With HSE06, we obtain for the O 1s XPS peak of gamma-tantalum oxynitride an electron binding energy with the valence band edge Ev taken as zero of 527.47 eV.
Calculations on In₃₁MoTe₁₆Se₃₂ (Cm) with r2SCAN+rVV10 yield a shear modulus of 11 GPa and a Young's modulus of 28 GPa.
Calculations on Cmcm TiSi₂(010)/Fm3̄m RbF(100) with r2SCAN+rVV10 with HSE06 band edges (remark: this method failed a lab check: a barrier's change between two metals on one substrate) yield an n-type SBH of 2.12 eV and a p-type SBH of 5.62 eV.
Calculations on ScHfZnIn (P4mm) with r²SCAN yield an absorptive part of the interband relative permittivity at 3 eV of 14 and an absorptive part of the interband relative permittivity at 5 eV of 9.8.